DFT results

Calculations on Ca2RuZn6 (P-3m1) with optB88-vdW yield a unit cell volume (Z = 1) of 163.1 Å³.
Calculations on Cu7Si (Immm) with hybrid DFT (HSE06) yield a conventional cell volume (Z = 2) of 190.9 Å³.
Calculations on rubidium dititanate (Rb2Ti2O5) (C2/m) with DFT (r2SCAN) yield a unit cell volume (Z = 2) of 298.8 Å³ and a volume per atom of 16.60 Å³.
Calculations on Cu3Ga (Fm-3m) with PET-OMat-S (machine-learned potential) yield a unit cell volume of 201.0 Å³ and a number of atoms in the cell of 16.
With DFT (r2SCAN), we obtain for BaMgGa3 (I-4m2) a unit cell volume (Z = 2) of 237.0 Å³.
With PET-OMat-S (machine-learned potential), we obtain for HfSi2GeO8 (Cmm2) a unit-cell volume of 230.4 Å³, a number of formula units Z of 2 and a volume per atom of 9.601 Å³.
Calculations on PbAg2Se2 (I4/mmm) with DFT (LDA) yield a cell volume V (Z = 2) of 214.4 Å³.
With DFT (r2SCAN), we obtain for Zr6RuSb2 (P-62m) a conventional cell volume (Z = 1) of 195.9 Å³.
Calculations on BYF (BaY2F8) (C2/m) with DFT (r2SCAN) yield a unit cell volume (22 atoms) of 308.0 Å³.
Calculations on CsMgAs (P4/nmm) with HSE06+D3 yield a unit-cell volume of 171.1 Å³ and a number of formula units Z of 2.
With DFT (r2SCAN), we obtain for fluorite-type radium fluoride a unit cell volume (Z = 4) of 261.0 Å³.
Calculations on ordered BaMg2Sb0.5As0.5Bi (Cm) with DFT (r2SCAN) yield a volume of the conventional unit cell of 638.1 Å³ and a number of atoms in the cell of 20.